DFT results

## KTaF6 in P4_2/mcm
DFT-PBEsol results
volume of the conventional unit cell (16 atoms): 271.4 Å³

## InAlO3 in R32
PET-MAD-S 1.6+D3(BJ) (machine-learned potential) results
conventional cell volume (hexagonal axes): 313.5 Å³
number of formula units Z: 6

## D023 ZrAl3 in I4/mmm
rVV10 results
cell volume (16 atoms): 280.0 Å³
volume per atom: 17.50 Å³

## CaAu2GeS2Se2 in C2
DFT-HSE06 results
cell volume V (Z = 2): 428.8 Å³

## TaAl5 in P4/mmm
HSEsol+SOC results
volume of the unit cell: 97.25 Å³
number of formula units Z: 1

## ScGa2 in P6/mmm
DFT-PBEsol results
remark: doubtful
unit-cell volume (3 atoms): 51.63 Å³
volume per atom: 17.21 Å³

## K3InPa2Te6 in C2/m
r²SCAN+rVV10 results
cell volume: 893.3 Å³
number of formula units Z: 2
volume per atom: 37.22 Å³

## B20 RuGe in P2_13
DFT-PBEsol results
unit cell volume (8 atoms): 112.5 Å³

## BeSn2Br6 in C2/c
r²SCAN+rVV10 results
unit cell volume: 1106 Å³
number of atoms in the cell: 36

## ordered Cd0.4Hg0.4Zn0.2Se0.6S0.4 in Cm
DFT-r2SCAN results
unit-cell volume: 527.4 Å³
number of atoms in the cell: 20

## alpha-MoB
DFT-PBEsol results
unit cell volume (16 atoms): 162.5 Å³

## zinc-blende CdTe in F-43m
BLYP results
cell volume V: 301.9 Å³
number of formula units Z: 4

## Li2MgN2H2 in Pbcn
DFT-r2SCAN results
unit cell volume (Z = 4): 251.4 Å³

## Tl3Bi in P63/mmc
DFT-PBEsol results
volume of the unit cell (Z = 2): 260.3 Å³

## S2O7I3Cl3 in P1
r²SCAN+D4 results
unit cell volume: 342.4 Å³
number of atoms in the cell: 15

## HfW2N in P4/nmm
PET-OMAD-S (machine-learned potential) results
conventional cell volume: 109.3 Å³
number of atoms in the cell: 8

## SiGe in P3m1
DFT-HSE06 results
unit cell volume: 426.2 Å³
number of atoms in the cell: 20

## cubic LuH2
PET-OMat-S (machine-learned potential) results
volume of the conventional unit cell: 126.1 Å³
number of formula units Z: 4

## SnSi2 in P6/mmm
DFT-PBEsol results
remark: doubtful: it relaxed to a cell whose proportions differ from the given one's by over 8%
conventional cell volume (Z = 1): 58.50 Å³

## Au5Sb in R32
PET-OMat-S (machine-learned potential) results
cell volume (hexagonal axes, Z = 3): 345.1 Å³

## ordered W0.875Mo0.125 in C2/m
SevenNet-l3i5 (machine-learned potential) results
cell volume V (16 atoms): 258.8 Å³

## Ca3Fe2Re2O12 in P1
r²SCAN+U results
volume of the conventional unit cell (19 atoms): 226.9 Å³

## TaRhNi2 in P4/mmm
TM results
volume of the unit cell: 51.39 Å³
number of formula units Z: 1

## PdSe in P4_2/m
DFT-PBE results
unit-cell volume: 327.8 Å³
number of atoms in the cell: 16
volume per atom: 20.49 Å³